DFT results

C3H3O3F4 (C2/c, no. 15); r2SCAN+rVV10; computed bandgap 5.2 eV
In2PAs (P3m1, no. 156); HSEsol; computed bandgap 0.7 eV
Mg2Ge2NSb3 (C2, no. 5); HSEsol; computed bandgap 0.3 eV
Ba3OSe2 (P4/nmm); DFT-HSE06; computed bandgap 3.0 eV
Al2B6N5P3 (P3m1, no. 156), +1% uniaxial strain parallel to [1-100]; r2SCAN0; computed bandgap 1.8 eV
Rb2NaAmF6 (I4/m); DFT-HSE06; computed bandgap 3.6 eV
AgHg2GaS4 (Pmn2_1, no. 31); DD-r2SCANH with spin-orbit coupling; computed bandgap 1.4 eV
Heusler NbCo2Al; HSE03; computed bandgap 0.0 eV
F (elemental fluorine) (Cmce, no. 64); vdW-DF-cx (remark: doubtful: it relaxed to a cell whose proportions differ from the given one's by over 8%); computed bandgap 2.7 eV
Rb4ZnH6 (Cm, no. 8); DFT-HSE06; computed bandgap 4.1 eV
NaLi2F3 (Immm, no. 71); DFT-r2SCAN; computed bandgap 7.9 eV
K2CdSiTe4 (I-42m, no. 121), [110]–[001] shear strain: +2.4%; DD-r2SCANH; computed bandgap 2.3 eV
Er3SiO4(SeO3)2F (Pnna, no. 52); DFT-HSE06 (remark: 4f levels left out); computed bandgap 5.8 eV
HgS0.238Te0.762 (P3221), random alloy; DFT-HSE06; computed bandgap 1.2 eV
Mg5S4Te (I-4m2); HISS; computed bandgap 2.9 eV
AgCoPaO4 (Imma); r2SCAN+U; computed bandgap 2.3 eV